Calculations on SrCoO<sub>6</sub>Cl (space group No. 149) with LDA+U yield a min. optical phonon freq. at Γ (imag. as negative) of 135.6 cm^-1, an average electronic part of the relative permittivity of 4.680 and a n<sub>∞</sub> (orientational average) of 2.163.

Calculations on Sr<sub>2</sub>Sc<sub>3</sub>InO<sub>8</sub> (space group No. 8) (+1.5% isotropic strain within the (100) plane) with SevenNet-0 (machine-learned potential) yield a min. optical phonon freq. at Γ (imag. as negative) of 75.01 cm^-1.

Calculations on B2PAs (space group Pmc21) (+2.4% biaxial strain in the (001) plane, other dimensions held) with r2SCAN yield a min. optical phonon freq. at Γ (imag. as negative) of 145.1 cm^-1.

With MACE-MPA-0 (machine-learned potential), we obtain for trizinc divanadate (space group No. 2) (under 5 GPa pressure) a min. optical phonon freq. at Γ (imag. as negative) of 50.53 cm^-1.

With rVV10, we obtain for MgSnO3 (space group P21/m) a min. optical phonon freq. at Γ (imag. as negative) of 82.63 cm^-1.

Calculations on CuScCl4 (space group I-4) with PBEsol yield a min. optical phonon freq. at Γ (imag. as negative) of 55.52 cm^-1, an average electronic part of the relative permittivity of 3.677, a n<sub>∞</sub> (orientational average) of 1.918 and a birefringence (n<sub>e</sub> − n<sub>o</sub>) of 0.119.

With PBEsol, we obtain for Zr<sub>6</sub>Al<sub>2</sub>P (space group No. 189) a min. optical phonon freq. at Γ (imag. as negative) of 111.0 cm^-1, a ρ<sub>ab</sub> (phonon-limited, 300 K) of 125.0 μΩ·cm, a phonon-limited resistivity along the c axis at 300 K of 35.89 μΩ·cm, an electron-phonon interaction constant lambda of 0.553 and a mean free path l<sub>e</sub> of conduction electrons at 300 K of 2.760 nm.

With PET-OMAD-S (machine-learned potential), we obtain for ordered Ga<sub>0.4</sub>Al<sub>0.6</sub>P<sub>0.8</sub>As<sub>0.2</sub> (space group No. 44) (under 4 GPa pressure) a min. optical phonon freq. at Γ (imag. as negative) of 68.89 cm^-1.

With HSE06+D3(BJ), we obtain for 1T-titanium disulphide a min. optical phonon freq. at Γ (imag. as negative) of 150.5 cm^-1.

With LDA, we obtain for nickel monoaluminide (space group No. 194) a min. optical phonon freq. at Γ (imag. as negative) of 219.9 cm^-1.

With MACE-MPA-0 (machine-learned potential), we obtain for AgCd2GaO4 (space group I-42m) a min. optical phonon freq. at Γ (imag. as negative) of 42.43 cm^-1.

With PET-OMat-S (machine-learned potential), we obtain for Nb3CrMo4 (space group P4/mmm) a min. optical phonon freq. at Γ (imag. as negative) of 59.89 cm^-1.

With PBEsol, we obtain for strontium zirconium trioxide (space group No. 167) a min. optical phonon freq. at Γ (imag. as negative) of -47.45 cm^-1, an average electronic part of the relative permittivity of 4.660, a n<sub>∞</sub> (orientational average) of 2.159 and a birefringence (n<sub>e</sub> − n<sub>o</sub>) of -0.033.

With SevenNet-l3i5 (machine-learned potential), we obtain for HfNbMo<sub>2</sub>N<sub>4</sub> (space group No. 156) a min. optical phonon freq. at Γ (imag. as negative) of -133.3 cm^-1.

Calculations on CoGaGe (space group No. 216) with vdW-DF3-opt2 yield a min. optical phonon freq. at Γ (imag. as negative) of 182.0 cm^-1.

With r2SCAN, we obtain for zinc monosulfide (space group No. 59) a min. optical phonon freq. at Γ (imag. as negative) of 54.55 cm^-1, a mean κ<sub>lat</sub> (T = 300 K) of 7.844 W/mK and an average κ<sub>L</sub> at 300 K (isotopically pure) of 8.028 W/mK. As measured, ZnS (F-43m) has a thermal conductivity of 27.2 W/(m K) (298 K, multispectral-grade CVD).

Calculations on ordered Cd<sub>0.2</sub>Zn<sub>0.8</sub>Se<sub>0.4</sub>Te<sub>0.6</sub> (space group No. 160) (+1% [1-100] uniaxial strain) with Stillinger-Weber (force field) yield a min. optical phonon freq. at Γ (imag. as negative) of 32.79 cm^-1.

Calculations on fct CoPt (+2.4% [110] uniaxial strain, lateral dimensions fixed) with PBEsol yield a min. optical phonon freq. at Γ (imag. as negative) of 144.9 cm^-1.

With r2SCAN, we obtain for KVBr<sub>6</sub> (space group No. 12) a min. optical phonon freq. at Γ (imag. as negative) of 24.96 cm^-1.

Calculations on Sc<sub>5</sub>PdGa<sub>4</sub> (space group No. 123) with PET-OMat-S (machine-learned potential) yield a min. optical phonon freq. at Γ (imag. as negative) of 62.68 cm^-1.

Calculations on GaN (space group R3m) (-0.8% biaxial strain in the (0001) plane) with r2SCAN yield a min. optical phonon freq. at Γ (imag. as negative) of 89.74 cm^-1, an average electronic part of the relative permittivity of 5.427, a n<sub>∞</sub> (orientational average) of 2.330 and a birefringence (n<sub>e</sub> − n<sub>o</sub>) of 0.032. When unstrained GaN (hexagonal, P63mc) is measured, the refractive index is 2.4. When unstrained GaN (wurtzite, P63mc) is measured, the electronic permittivity is 5.35 (high-frequency).

With HSEsol+SOC, we obtain for Cs<sub>2</sub>Li<sub>4</sub>BiSb (space group No. 25) a min. optical phonon freq. at Γ (imag. as negative) of 32.77 cm^-1.

Calculations on cubic double perovskite strontium aluminum niobate with r2SCAN (remark: doubtful: two programs disagree under PBEsol) yield a min. optical phonon freq. at Γ (imag. as negative) of 44.72 cm^-1.

With r2SCAN, we obtain for ordered Ga<sub>0.2</sub>Al<sub>0.8</sub>P<sub>0.2</sub>Sb<sub>0.8</sub> (space group No. 160) (+3% isotropic strain within the (0001) plane) a min. optical phonon freq. at Γ (imag. as negative) of 39.98 cm^-1.